First-principles data

compound & symmetry & case & functional & remark & vacuum work function [eV] \\
\hline
rhombohedral Bi$_{3}$Se$_{4}$ & R$\bar{3}$m, rhombohedral & two-dimensional structure, 1 monolayer & r²SCAN+rVV10 & doubtful & 4.6 \\
ZrRuIrAl & F-43m & (110) surface, 4.4 Å film & LDA & - & 4.5 \\
La$_{2}$AgCu & - & (110)-oriented film, about 8 Å thick, with gold in place of the outermost silver & v2-sregTM & - & 3.0 \\
(001) tetragonal Sr$_{2}$MgRhO$_{6}$ surface & I4/m, tetragonal & Sr$_{2}$O$_{2}$-terminated, with MgRhO$_{4}$ beneath & r2SCAN & - & 4.2 \\
FeCo3Al2 & P-3m1 & (01-12) surface & r²SCAN+rVV10 & - & 4.9 \\
CuInGa4Se8 & P-42m & (103) surface, ending in half a plane of CuIn over 2 Se & r²SCAN+rVV10 & - & 5.2 \\
ScRhPtIn & - & (100) film, about 11 Å thick, with Ga for the outermost In & r2SCAN & - & 4.0 \\
(100) tetragonal YRh$_{3}$P surface & I4mm, tetragonal & 3.9 Å thick layer & PBEsol & - & 4.3 \\
(100) rock-salt LaTe surface & - & - & r²SCAN+rVV10 & - & 2.9 \\
Ba3Lu2O7 & I4/mmm & (101) surface, ending in Ba over O & r2SCAN & - & 3.4 \\
V5Se2S2 & C2/m & (001) surface, 12.9 Å film & LDA & - & 4.0 \\
UNCl & P4/nmm & (100) surface, 7.6 Å film & PBEsol+SOC & doubtful & 3.2 \\